compound, space group, functional, minimum site-exchange energy of two unlike atoms [eV]
Cu2HfTe3, C2/m, r²SCAN+rVV10, 2.04